NH₄VBP₂O₈(OH) (#14) | r2SCAN+U shifted to the HSE06 gap | threshold energy for direct absorption of 1 per micrometer: 5.27 eV | theoretical blueshift of the absorption onset from the bandgap: 1.84 eV | threshold energy for direct absorption of 10 per micrometer: 5.65 eV | α_direct at λ = 589 nm: 0.00 per μm | theoretical maximum power conversion efficiency of a 0.5 μm thick solar cell from direct absorption: 0.2 %
K₄Na₂Pd(HIO₆)₂·8H₂O (#2) | r2SCAN | average net Bader charge per K atom: 0.89 e | average net Bader charge per Na atom: 0.90 e | average net Bader charge per Pd atom: 0.89 e | average net Bader charge per H atom: 0.62 e | average net Bader charge per I atom: 3.56 e | average net Bader charge per O atom: -1.23 e
lithium ruthenium fluoride LiRuF₆ (#148), 300 K | r2SCAN | phonon frequency at which cumulative κ_lat reaches 50% of the total: 54 cm^-1 | phonon frequency at which cumulative κ_lat reaches 90% of the total: 208 cm^-1
zirconium titanium palladium antimonide Zr₂TiPd₄Sb₄ (#121) | HSE06 + SOC | Sa (undoped, 600 K): 212 uV/K | Sa (undoped, 900 K): 100 uV/K | undoped c-axis Seebeck coefficient at 600 K: -711 uV/K | undoped c-axis Seebeck coefficient at 900 K: -383 uV/K
Ce₃ONSe₂ (#12) | r2SCAN | N magnetic moment: -0.05 μ_B
Pa6PS5 (C2/m) | r2SCAN | theoretical electronic band gap Eg with SOC included: 0.00 eV
intermetallic Ca₆Ga₂Bi (#71) | r2SCAN | atomic volume: 31.5 Å3/atom
titanium telluride Ti₅Te₄ (#87), (110) facet, d_slab = 21.4 Å | PBEsol | vacuum work function: 3.76 eV